compound	symmetry	theory	result
BaSrCaBr₆	#163	r2SCAN+rVV10	electron effective mass in the ab plane 0.37 m_0; conduction-band effective mass along c 0.43 m_0
K₂Ag₂NiCl₆	#12	r2SCAN+U+rVV10	effective mass of electrons at an angle of 14° to [101] 5.6 m_0; electron effective mass along [010] 8.3 m_0
potassium tetrafluorogallate (KGaF₄)	#63	DFT (r2SCAN)	effective mass of electrons along the crystallographic a axis 0.53 m_0; conduction-band effective mass along c 0.56 m_0; electron effective mass along [010] 0.72 m_0
ordered In₀.₅Al₀.₅F₂	#12	r2SCAN+rVV10	electron effective mass along [010] 0.43 m_0; electron effective mass at 21° from the c axis 0.85 m_0; effective mass of electrons at an angle of 5° to [101] 1.1 m_0
Sn2(BF4)F3	Pnma	r2SCAN+rVV10	conduction-band effective mass along c 0.73 m_0; effective mass of electrons along the crystallographic a axis 0.85 m_0; electron effective mass along [010] 0.97 m_0
LiCuPtO₄	#74	DFT (r2SCAN)	effective mass of electrons along the crystallographic a axis 3.4 m_0; electron effective mass along [010] 18 m_0; conduction-band effective mass along c 27 m_0
6R-lead diiodide	-	r2SCAN+rVV10	electron effective mass in the ab plane 0.28 m_0; conduction-band effective mass along c 2.5 m_0
GdAuO₃	#57	DFT (r2SCAN)	conduction-band effective mass along c 1.2 m_0; electron effective mass along [010] 6.5 m_0; effective mass of electrons along the crystallographic a axis 8.9 m_0
KGdCdTe₃	#63	r2SCAN+rVV10	conduction-band effective mass along c 22 m_0; effective mass of electrons along the crystallographic a axis 31 m_0
CsGaS₃	#14	r2SCAN+rVV10	electron effective mass along [010] 1.6 m_0; effective mass of electrons at an angle of 5° to [101̄] 1.9 m_0; effective mass of electrons at an angle of 5° to [101] 3.2 m_0
La₃CuO₆	#10	DFT (r2SCAN)	electron effective mass along [010] 1.0 m_0; effective mass of electrons along the crystallographic a axis 2.5 m_0
Rb₂WSCl₅	#107	r2SCAN+U+rVV10	electron effective mass in the ab plane 4.5 m_0; conduction-band effective mass along c 2.1 m_0
La₂H₂TeS	#164	DFT (r2SCAN)	electron effective mass in the ab plane 0.38 m_0; conduction-band effective mass along c 0.63 m_0
Eu₂ZnO₂BrCl	#107	DFT (r2SCAN)	electron effective mass in the ab plane 0.37 m_0; conduction-band effective mass along c 0.62 m_0
(HNO₃)(XeF₂)	#62	r2SCAN+rVV10	conduction-band effective mass along c 2.7 m_0; electron effective mass along [010] 3.2 m_0
CsPuO2(CO3)	P63/mmc	DFT (r2SCAN)	electron effective mass in the ab plane 6.6 m_0
RbZnIBr₂	#11	r2SCAN+rVV10	m_e* at 17° from the (100) plane normal 0.36 m_0; electron effective mass at 17° from the c axis 0.39 m_0; electron effective mass along [010] 0.47 m_0
Al2O3	R3m	DFT (r2SCAN)	electron effective mass in the ab plane 0.37 m_0; conduction-band effective mass along c 0.44 m_0
K₂TiTeS₂	#63	r2SCAN+rVV10	conduction-band effective mass along c 0.33 m_0; effective mass of electrons along the crystallographic a axis 7.5 m_0; electron effective mass along [010] 12 m_0
CsEuZnO₃	#63	DFT (r2SCAN)	effective mass of electrons along the crystallographic a axis 4.3 m_0; conduction-band effective mass along c 26 m_0
K₃Tl₂AgCl₆	#12	r2SCAN+rVV10	effective mass of electrons along the crystallographic a axis 0.50 m_0; electron effective mass along [010] 0.52 m_0; out-of-plane (⊥ ab) electron effective mass m* 1.7 m_0
C₆H₄AgN₃O₃	#2	r2SCAN+rVV10	m_e* at 18° from the (100) plane normal 2.1 m_0; electron effective mass at 20° from the b axis 3.3 m_0; effective electron mass at 8° to the ab-plane normal 9.3 m_0
C₅H₄O₄	#63	r2SCAN+rVV10	electron effective mass along [010] 4.2 m_0; effective mass of electrons along the crystallographic a axis 4.9 m_0; conduction-band effective mass along c 5.8 m_0
RbPd2F5	Imma	DFT (r2SCAN)	conduction-band effective mass along c 4.2 m_0; effective mass of electrons along the crystallographic a axis 5.2 m_0; electron effective mass along [010] 7.3 m_0
AlTa2O6	P42/mnm	DFT (r2SCAN)	electron effective mass in the ab plane 3.0 m_0; conduction-band effective mass along c 4.5 m_0
Mg(SH)I	P63mc	r2SCAN+rVV10	electron effective mass in the ab plane 0.53 m_0; conduction-band effective mass along c 0.42 m_0
C14H32N2O8P2	P-1	r2SCAN+rVV10	effective mass of electrons at an angle of 15° to [111] 2.0 m_0; effective mass of electrons at an angle of 4° to [11̄1̄] 2.8 m_0; effective mass of electrons at an angle of 20° to [011̄] 12 m_0
Li2TlAg3Br6	C2/m	r2SCAN+rVV10	m_e* at 10° from the (100) plane normal 0.48 m_0; electron effective mass at 10° from the c axis 0.63 m_0; electron effective mass along [010] 0.81 m_0
Tl₃CeY₂S₆	#12	r2SCAN+rVV10	effective electron mass at 14° to the ab-plane normal 2.0 m_0; electron mass 14° off the a-axis 3.4 m_0; electron effective mass along [010] 6.1 m_0
Rb₂AgF₃	#15	DFT (r2SCAN)	m_e* at 9° from the (100) plane normal 0.62 m_0; electron effective mass along [010] 0.83 m_0; electron effective mass at 9° from the c axis 0.91 m_0
C13H20O5	P21	r2SCAN+rVV10	electron effective mass along [010] 20 m_0; conduction-band effective mass along c 26 m_0
SrLa₂TiN₄	#63	DFT (r2SCAN)	effective mass of electrons along the crystallographic a axis 0.46 m_0; electron effective mass along [010] 0.56 m_0; conduction-band effective mass along c 0.90 m_0